First-principles data

* dinickel boride (I4/mcm): DFT-PBEsol net magnetic moment 0.00 μB per formula unit